Computed values

formula, space group, method, result
monoclinic K2PtN4O8Br2, "P21/c, #14", DFT-r2SCAN, electron effective mass at 7° from the normal to the bc plane 3.3 mₑ; electron effective mass at 7° from the c axis 6.0 mₑ; electron effective mass me* along the b direction 7.7 mₑ
triclinic C16H15FO4, "P-1, #2", r2SCAN+rVV10, electron effective mass along a 3.6 mₑ
monoclinic neptunium chloride (NpCl4), "C2/m, #12", r2SCAN+rVV10, electron effective mass me* along the b direction 4.9 mₑ; electron m* at 3° relative to the a axis 9.8 mₑ
triclinic C13H11AgClN3, "P-1, #2", r2SCAN+rVV10, electron m* at 15° relative to [10−1] 3.4 mₑ; electron m* at 5° relative to [101] 13 mₑ; electron effective mass me* (7° off the b-axis) 25 mₑ
rhombohedral CuTi2P3O12, "R-3c, #167", DFT-r2SCAN, electron effective mass in the ab plane 12 mₑ; electron m* (∥ c) 2.6 mₑ
monoclinic barium technetium bromide (BaTcBr6), "C2/m, #12", r2SCAN+rVV10, electron m* at 8° relative to [101] 4.5 mₑ; electron effective mass me* along the b direction 5.9 mₑ; electron m* at 6° relative to [10−1] 6.4 mₑ
monoclinic potassium molybdenum oxide (K2Mo2O7), "C2/m, #12", DFT-r2SCAN, electron m* at 20° relative to [10−1] 5.7 mₑ; effective mass of electrons in the [101] direction 7.6 mₑ; electron effective mass me* along the b direction 38 mₑ
LiAgCuCl4, Imma, DFT-r2SCAN, electron effective mass along a 1.0 mₑ; electron effective mass me* along the b direction 1.7 mₑ; electron m* (∥ c) 1.8 mₑ
triclinic C7H13ClN2O, "P-1, #2", r2SCAN+rVV10, electron effective mass me* (3° off the b-axis) 2.8 mₑ
Cs3SbF8, P63mc, DFT-r2SCAN, electron effective mass in the ab plane 1.2 mₑ; electron m* (∥ c) 1.3 mₑ
orthorhombic francium manganese oxide (Fr3MnO4), "Imm2, #44", r2SCAN+U+rVV10, electron effective mass me* along the b direction 5.1 mₑ; electron m* (∥ c) 19 mₑ
orthorhombic AgTl2Br3Cl, "Amm2, #38", r2SCAN+rVV10, electron m* (∥ c) 0.89 mₑ; electron effective mass me* along the b direction 2.1 mₑ